Computed values

Calculations on Ti(H2PO4)(PO4) [P21/c] with r²SCAN+rVV10 yield a vibrational entropy S_vib at T = 50 K of 13 J/(mol K), a vibrational entropy S_vib at T = 100 K of 47 J/(mol K), a vibrational entropy S_vib at T = 200 K of 120 J/(mol K), a vibrational entropy S_vib at T = 298 K of 186 J/(mol K), a vibrational entropy S_vib at T = 600 K of 344 J/(mol K) and a vibrational entropy S_vib at T = 1000 K of 485 J/(mol K).